HSE run on Pd₂InF₈ (C2/m) finished: calculated bandgap = 0.00 eV
r²SCAN run on MnCo₄In (F4̄3m) finished: magnetic moment per atom = 1.80 μB/atom
HSE run on PdAgCu₄Sn₂ (Pm), neutral copper-site vacancy (site 3 of 4), supercell of 32 atoms finished: density of states within about 0.4 eV of the Fermi energy = 0.263 states/eV per atom
r²SCAN shifted to the HSE06 gap run on Tl₄MnPu₃O₁₂ (Im3̄m) finished: direct-transition absorption coefficient α(589 nm) = 23 per μm, photovoltaic efficiency limit of a 0.5 μm film from direct optical transitions = 26.0 %
r²SCAN with HSE06 band edges run on amorphous ZrO₂ with a crystalline Pd metal gate, with 2 interfacial O atoms per nm² (remark: a learned potential made the glass; doubtful) finished: p-SBH = 2.334 eV
r²SCAN run on Zr(SeO3)2 (P21/c), at 300 K finished: CV/V = 1.97 MJ/(m³ K)
r²SCAN+rVV10 run on BaAg₂InSe₄ (I4̄2m) finished: ΔEf = -0.89 eV/atom
r²SCAN with spin–orbit coupling run on ZrGeTe₃Se (Cmc2₁) finished: r2SCAN gap with SOC = 0.56 eV